DFT results

simmonsite (AlF₆LiNa₂), (001) surface, outermost layer F, subsurface 2 Na and, on the other side, outermost layer 2 F, subsurface LiAl
functional: r2SCAN
mean specific surface energy: 0.70 J/m^2
filled surface-state level above Ev: 0.88 eV
directionally averaged mean tensile surface stress f: 0.5 N/m

BaLi₄ (P6₃/mmc, #194), (10-10) surface, outermost layer a half layer of Li, subsurface Li, 4 Li, 2 Li, Ba, 2 Li, Ba, 2 Li, 4 Li, Li, 4 Li and 2 Ba and, on the other side, outermost layer a half layer of Li, subsurface 2 Ba, 2 Ba, 4 Li and Li
functional: r2SCAN
mean specific surface energy: 0.44 J/m^2
directionally averaged mean tensile surface stress f: 0.1 N/m

AlGa₇Sb₈ (F-43m, #216), (110) surface, outermost layer Ga₃AlSb₄, subsurface Ga₄Sb₄ and, on the other side, outermost layer Ga₄Sb₄, subsurface Ga₃AlSb₄
functional: r2SCAN+rVV10
mean specific surface energy: 0.70 J/m^2
directionally averaged mean tensile surface stress f: 0.5 N/m

Hf₃MgN₄ (Pm-3m, #221), (210) surface, outermost layer Hf₂N₂, subsurface MgHfN₂ and, on the other side, outermost layer MgHfN₂, subsurface Hf₂N₂
functional: r2SCAN
mean specific surface energy: 2.41 J/m^2
directionally averaged mean tensile surface stress f: 2.1 N/m

NdAuSn (P63mc), (10-12) surface, ending in half a plane of Au over Sn and 2 Nd and, on the other side, ending in half a plane of Au over Sn
functional: r2SCAN
mean specific surface energy: 1.04 J/m^2
directionally averaged mean tensile surface stress f: 0.7 N/m

CdGe₂P₄Zn (I-4, #82), (110) surface, outermost layer P, subsurface ZnGe and, on the other side, outermost layer CdGeP₂, subsurface P
functional: r2SCAN
mean specific surface energy: 0.79 J/m^2
depth of empty surface states below the conduction band minimum: 0.48 eV
directionally averaged mean tensile surface stress f: 0.8 N/m

CaGa₂S₄ (Fddd, #70), (001) surface, outermost layer a half layer of Ca, subsurface S, Ga₂S₂, S and Ca
functional: r2SCAN
mean specific surface energy: 0.53 J/m^2
filled surface-state level above Ev: 0.33 eV
directionally averaged mean tensile surface stress f: -0.4 N/m

InPtTh (P-62m, #189), (10-10) surface, outermost layer In, subsurface Pt and, on the other side, outermost layer InPtTh, subsurface In
functional: r2SCAN
mean specific surface energy: 1.41 J/m^2
directionally averaged mean tensile surface stress f: 1.8 N/m

B₄NdOs₄ (P4₂/n, #86), (110) surface, outermost layer Nd, subsurface B, Os and B and, on the other side, outermost layer B, subsurface Os
functional: r2SCAN
mean specific surface energy: 2.33 J/m^2
directionally averaged mean tensile surface stress f: -0.4 N/m

Ti3Ge (I-4), (101) surface, ending in Ti over Ti and Ti and, on the other side, ending in Ge over Ti
functional: r2SCAN
mean specific surface energy: 1.89 J/m^2
directionally averaged mean tensile surface stress f: 1.1 N/m

monoclinic CoO₆Sr₂W, (001) surface, outermost layer O, subsurface 2 Sr and, on the other side, outermost layer 2 O, subsurface CoW
functional: r2SCAN+U
mean specific surface energy: 1.28 J/m^2
filled surface-state level above Ev: 0.38 eV
directionally averaged mean tensile surface stress f: 1.8 N/m

Y₂Zn₂Zr₃ (R3m, #160), (0001) surface, outermost layer Y, subsurface 2 Zr and, on the other side, outermost layer Zn, subsurface Y
functional: r2SCAN
mean specific surface energy: 1.28 J/m^2
directionally averaged mean tensile surface stress f: 0.6 N/m

Bi₂In₅Te (Cm, #8), (001) surface, outermost layer a half layer of In, subsurface 2 Bi and, on the other side, outermost layer a half layer of In, subsurface Te
functional: r2SCAN+rVV10
mean specific surface energy: 0.46 J/m^2
directionally averaged mean tensile surface stress f: 0.5 N/m

Bi₅La₃Ti (P6₃/mcm, #193), (10-11) surface, outermost layer Bi, subsurface La and, on the other side, outermost layer LaBi, subsurface Bi
functional: r2SCAN+rVV10
mean specific surface energy: 0.95 J/m^2
directionally averaged mean tensile surface stress f: 0.7 N/m

Al₁₀CaRu₂ (Cmcm, #63), (110) surface, outermost layer a half layer of Al, subsurface 2 Al
functional: r2SCAN
mean specific surface energy: 1.58 J/m^2
directionally averaged mean tensile surface stress f: 1.4 N/m

heazlewoodite (Ni₃S₂), (01-12) surface, outermost layer a half layer of Ni, subsurface Ni and 2 S
functional: r2SCAN
mean specific surface energy: 1.00 J/m^2
directionally averaged mean tensile surface stress f: -0.3 N/m